When K2MoCl2F4 (space group C2/m) is calculated with hybrid DFT (HSE06), the max. abs. magnetic moment per Mo atom (within atomic spheres) is 1.05 μ_B.

We ran hybrid DFT (HSE06) on Fr2WF6 (space group I4/mmm) and found that its max. abs. magnetic moment per W atom (within atomic spheres) is 0.92 μ_B.

We ran hybrid DFT (HSE06) on K3CoBr5 (space group I4/mcm) and found that its max. abs. magnetic moment per Co atom (within atomic spheres) is 2.60 μ_B.

We ran hybrid DFT (HSE06) on PaOI2 (space group R3m) and found that its max. abs. magnetic moment per Pa atom (within atomic spheres) is 0.69 μ_B.